DFT results

We ran TM on BaCrS2 [P4/nmm] and found that its magnetization M is 1.00 μB/atom.